orthorhombic MnFe₄Al in Pmma, No. 51 was studied in r²SCAN, where its shear modulus equals 65 GPa and its Young's modulus equals 167 GPa. tetragonal V₂CrMn₄Ga in I4/mmm, No. 139 was studied in r²SCAN, where its shear modulus equals 82 GPa and its Young's modulus equals 194 GPa. Within r²SCAN, MoPt2-type VPt2 in Immm is found to have a shear modulus of 119 GPa and a Young's modulus of 306 GPa. tetragonal ScNi₂IrB in P4/mmm, No. 123 was studied in r²SCAN, where its shear modulus equals 63.3 GPa, its Young's modulus equals 172 GPa, its Poisson ratio equals 0.35, its density equals 9.68 g/cm³, its hydrostatic bulk modulus equals 194 GPa and its universal anisotropy index equals 2.3. Within r²SCAN+D4, triclinic Ta₂VO₃(AsO₄)₃ in P-1, No. 2 is found to have a shear modulus of 61 GPa and a Young's modulus of 144 GPa. Within r²SCAN, rhombohedral Hf₂ZnAl₃ in R-3m, No. 166 is found to have a shear modulus of 107 GPa, a Young's modulus of 250 GPa, a Poisson ratio of 0.17, a density of 8.30 g/cm³, a hydrostatic bulk modulus of 128 GPa and a universal anisotropy index of 0.02. Within r²SCAN, orthorhombic LuCoSn in Pnma, No. 62 is found to have a shear modulus of 52 GPa and a Young's modulus of 128 GPa. Within r²SCAN, tetragonal ScCuAg in I4mm, No. 107 is found to have a shear modulus of 43.1 GPa, a Young's modulus of 114 GPa, a Poisson ratio of 0.32, a density of 7.16 g/cm³, a hydrostatic bulk modulus of 105 GPa and a universal anisotropy index of 1.5. trigonal Pd₂₅Ge₉ in P-3, No. 147 was studied in r²SCAN+rVV10, where its shear modulus equals 40 GPa and its Young's modulus equals 111 GPa. Within r²SCAN, Ti2V2Pd in I4/mmm is found to have a shear modulus of 57.4 GPa, a Young's modulus of 155 GPa, a Poisson ratio of 0.35, a density of 6.85 g/cm³, a hydrostatic bulk modulus of 167 GPa and a universal anisotropy index of 0.05. Within r²SCAN, Ta4ZnB in P4/mcc is found to have a shear modulus of 129 GPa, a Young's modulus of 323 GPa, a Poisson ratio of 0.25, a density of 14.7 g/cm³, a hydrostatic bulk modulus of 215 GPa and a universal anisotropy index of 0.32. Within r²SCAN+rVV10, KNaAgSbS4 in I-4 is found to have a shear modulus of 12 GPa and a Young's modulus of 31 GPa. tetragonal Ba₂Al₇Si in P-4m2, No. 115 was studied in r²SCAN, where its shear modulus equals 37.4 GPa, its Young's modulus equals 91.5 GPa, its Poisson ratio equals 0.22, its density equals 3.50 g/cm³, its hydrostatic bulk modulus equals 55.0 GPa and its universal anisotropy index equals 0.15. Sc4NbRu5 in P4/mmm was studied in r²SCAN, where its shear modulus equals 74.8 GPa, its Young's modulus equals 196 GPa, its Poisson ratio equals 0.31, its density equals 7.98 g/cm³, its hydrostatic bulk modulus equals 169 GPa and its universal anisotropy index equals 0.47. tetragonal YAgF₄ in I4₁/amd, No. 141 was studied in r²SCAN, where its shear modulus equals 28.6 GPa, its Young's modulus equals 77.7 GPa, its Poisson ratio equals 0.36, its density equals 5.35 g/cm³, its hydrostatic bulk modulus equals 92.0 GPa and its universal anisotropy index equals 0.24. orthorhombic Ho₃Pt₂Ga₉ in Immm, No. 71 was studied in r²SCAN, where its shear modulus equals 60.0 GPa, its Young's modulus equals 150 GPa, its Poisson ratio equals 0.25, its density equals 9.95 g/cm³, its hydrostatic bulk modulus equals 100 GPa and its universal anisotropy index equals 0.44. C8H24Br3N4O4Pd in C2 was studied in r²SCAN+rVV10, where its shear modulus equals 9.7 GPa, its Young's modulus equals 25.2 GPa, its Poisson ratio equals 0.30, its density equals 2.37 g/cm³, its hydrostatic bulk modulus equals 20.4 GPa and its universal anisotropy index equals 1.2. Within r²SCAN, orthorhombic Nb₁₁W in Immm, No. 71 is found to have a shear modulus of 27.2 GPa, a Young's modulus of 77.7 GPa, a Poisson ratio of 0.43, a density of 9.37 g/cm³, a hydrostatic bulk modulus of 183 GPa and a universal anisotropy index of 3.4. Within r²SCAN, triclinic FePt₈ in P-1, No. 2 is found to have a shear modulus of 76 GPa and a Young's modulus of 209 GPa.